BaAuAl2 (Cmcm, No. 63) by r2SCAN → density of states at the Fermi level 0.41 per eV per atom
InHBr2 (I4/mcm) by r2SCAN → isotropic shear modulus μ (Hill approximation) 6.18 GPa, polycrystalline Young's modulus (Hill) 16.43 GPa, elastic constant C11 29.83 GPa, elastic constant C12 18.09 GPa, elastic constant C13 12.87 GPa
TlTeF5 (Pnma) by r2SCAN+rVV10 and r2SCAN → position of the strongest infrared absorption band 417 1/cm, IR intensity of the most intense mode 464 km/mol, combined IR intensity of all vibrational modes 2024 km/mol, highest infrared-active longitudinal optical mode frequency 598 1/cm
amorphous silicon-boron-hydrogen (44 at.% Si, 18 at.% B and 38 at.% H, ρ = 1.761 g/cm³) by r2SCAN+rVV10 (remark: a learned potential made the glass; the alloy has partly unmixed) → Cahill-Pohl lower limit to the thermal conductivity at 300 K 1.1 W/(m K), Cahill–Pohl κ_min(T → ∞) 1.3 W/(m K), longitudinal acoustic velocity 6.32 km s⁻¹, transverse sound velocity 3.72 km s⁻¹
Au5Ga2Al2 (P-1, No. 2) by r2SCAN → number of electrons in occupied 3p states per Al atom 2.3, occupied Al 3p band center relative to the Fermi level -4.56 eV
NaTlBeCl4 (P21/m, No. 11) by r2SCAN+rVV10 → distance to the convex hull 7 meV per atom, energy of cohesion 3.52 eV atom⁻¹, calculated density 3.78 g/cm3, formation energy with SOC -1.690 eV atom⁻¹
Na5CuSbAs (R3m, No. 160) by HSE06 → calculated energy gap 0.93 eV
Ba4GaI2Br (P2/m, No. 10) by r2SCAN+rVV10 → average Bader charge of Ba 1.20 e, average Bader charge of Ga -2.01 e, average Bader charge of I -0.93 e, average Bader charge of Br -0.95 e